DFT results

1. Cr₂Mn₃O₈ in C2/m, #12: hybrid DFT (HSE06) computed minimum direct band gap 2.97 eV
2. YGaO3 in C2/c, (110) surface, ending in O over Y: DFT (r2SCAN) vertical relaxation of surface oxygen (negative towards the centre of the slab) -0.04 angstrom
3. TaVB4 in P6/mmm: DFT (r2SCAN) electronic DOS at the Fermi energy 0.36 per eV per atom
4. Mg2IrTcO6 in P-1: DFT (r2SCAN) highest magnetic moment on any atom 1.40 μ_B, J_s 0.00 T, energy of the lowest non-ferromagnetic order relative to the ferromagnetic state -178 meV per magnetic atom
5. OsInO₄ in P2₁2₁2, #18: DFT (r2SCAN) bulk modulus K 205 GPa
6. bismuth telluride chloride in P6₃mc, #186: r²SCAN+rVV10 Pugh's ratio B/G 1.84, P-wave velocity V_P 2.55 km/s, v_t 1.43 km/s, average elastic wave velocity v_m 1.59 km/s, Debye temp. 148 K, minimum lattice thermal conductivity κ_min 0.29 W/m-K
7. Al₆AuSi₂ in P6̄2m, #189: HISS (remark: doubtful) density of states within about 0.2 eV of the Fermi energy 0.277 states/eV per atom
8. K₃HCl₂ in P3̄m1, #164: RPA@r²SCAN ΔH_f -1.59 eV atom⁻¹
9. Rb₂SiAs₂ in Ibam, #72: r²SCAN with spin–orbit coupling S (undoped, τ ∝ 1/DOS, 900 K) 121 uV/K
10. ZnCu₂GeTe₄ in I4̄, #82, vacant Te site, optimal growth conditions for forming the defect: r²SCAN+rVV10 with HSE06 band edges (remark: further charges may be stable) defect formation energy ΔH_D,q (q = 0, E_F = E_V) 1.90 eV
11. wurtzite beryllia in P6₃mc, #186, Zrᵢ diffusion, net charge +4: hybrid DFT (HSE06) (remark: In r2SCAN a form with the displaced host atom further from the guest, or the host further rearranged, lies up to 0.1 eV below the lowest compact form) 3D migration energy barrier E_m 1.98 eV
12. Sn₂CdI₆ in C2/m, #12: DFT-LDA (remark: doubtful: it includes the strain energy of another functional's geometry) ΔH_f -0.82 eV atom⁻¹